Within PBEsol+D3(BJ)-ATM+SOC, rutile SnO2 [P42/mnm] is found to have a unit-cell volume (6 atoms) of 72.21 Å³.
Within MACE-MPA-0 (machine-learned potential), SrCa2Ni3O6 [Cmmm] is found to have a unit-cell volume of 303.3 Å³, a number of atoms in the cell of 24 and a volume per atom of 12.64 Å³.
tetragonal Au4 Zr1 [No. 87] was studied in DFT-HSE06, where its unit-cell volume equals 179.6 Å³ and its number of atoms in the cell equals 10.
tetragonal Ce1 Na6 O5 [No. 107] was studied in DFT-r2SCAN, where its unit-cell volume equals 339.4 Å³ and its number of formula units Z equals 2.
Within DFT-r2SCAN, Ba3Er2O5Cl2 [I4/mmm] is found to have a unit-cell volume (24 atoms) of 477.4 Å³ and a volume per atom of 19.89 Å³.
tetragonal Cd1 O3 Sr2 [No. 139] was studied in MACE-MPA-0 (machine-learned potential), where its unit-cell volume (12 atoms) equals 195.4 Å³.
Within DFT-PBEsol, tetragonal Cu1 Zr4 [No. 139] is found to have a unit-cell volume of 199.9 Å³, a number of formula units Z of 2 and a volume per atom of 19.99 Å³.
Within DFT-PBEsol, orthorhombic GeH₂ (germanium dihydride) [No. 62] is found to have a unit-cell volume (Z = 4) of 129.2 Å³.